{"formula": "CrFeLaCaO6", "sg": "No. 7", "xc": "r2SCAN+U", "elastic tensor component C44 [GPa]": 107, "elastic tensor component C55 [GPa]": 97.7, "elastic tensor component C66 [GPa]": 83.6, "elastic tensor component C15 [GPa]": -1.0, "elastic tensor component C25 [GPa]": 0.5, "elastic tensor component C35 [GPa]": -1.8}
{"formula": "MgZr(PO4)2·4H2O", "sg": "P-1", "xc": "r2SCAN meta-GGA", "elastic tensor component C24 [GPa]": -7.5, "elastic tensor component C25 [GPa]": 12.1, "elastic tensor component C26 [GPa]": 1.9, "elastic tensor component C34 [GPa]": -3.4, "elastic tensor component C35 [GPa]": 19.7, "elastic tensor component C36 [GPa]": 1.6}
{"formula": "C13H21ClO4", "sg": "No. 2", "xc": "r2SCAN+rVV10", "elastic tensor component C44 [GPa]": 5.5, "elastic tensor component C55 [GPa]": 6.0, "elastic tensor component C66 [GPa]": 10.8, "elastic tensor component C14 [GPa]": -0.9, "elastic tensor component C15 [GPa]": -2.4, "elastic tensor component C16 [GPa]": -3.5}
{"formula": "Ca2MnAlSe5", "sg": "Cmc21", "xc": "r2SCAN meta-GGA", "elastic tensor component C44 [GPa]": 17.7, "elastic tensor component C55 [GPa]": 28.2, "elastic tensor component C66 [GPa]": 24.3}
{"formula": "C24H34N2O2Si2", "sg": "No. 2", "xc": "r2SCAN+rVV10", "elastic tensor component C44 [GPa]": 6.4, "elastic tensor component C55 [GPa]": 6.5, "elastic tensor component C66 [GPa]": 6.2, "elastic tensor component C14 [GPa]": 0.4, "elastic tensor component C15 [GPa]": 0.7, "elastic tensor component C16 [GPa]": -0.3}
{"formula": "Ag2AsSe3", "sg": "No. 44", "xc": "r2SCAN+rVV10", "elastic tensor component C11 [GPa]": 115, "elastic tensor component C12 [GPa]": 38.9, "elastic tensor component C13 [GPa]": 55.6, "elastic tensor component C22 [GPa]": 62.6, "elastic tensor component C23 [GPa]": 36.8, "elastic tensor component C33 [GPa]": 40.1}
{"formula": "UCoBa2O6", "sg": "No. 225", "xc": "r2SCAN+U", "elastic tensor component C11 [GPa]": 178, "elastic tensor component C12 [GPa]": 93.6, "elastic tensor component C44 [GPa]": 56.4}
{"formula": "SnMnF4", "sg": "No. 5", "xc": "r2SCAN+U+rVV10", "remark": "elastically unstable", "elastic tensor component C11 [GPa]": 66.7, "elastic tensor component C12 [GPa]": 10.1, "elastic tensor component C13 [GPa]": 19.7, "elastic tensor component C22 [GPa]": 66.1, "elastic tensor component C23 [GPa]": 24.8, "elastic tensor component C33 [GPa]": 53.0}